First-principles data

We ran r2SCAN+rVV10 on manganese-site iron (FeMn) in a sheet of manganese sulfide MnS₂ (doped with 25% iron) and found that its calculated E_gap (HOMO-LUMO) is 0.000 eV.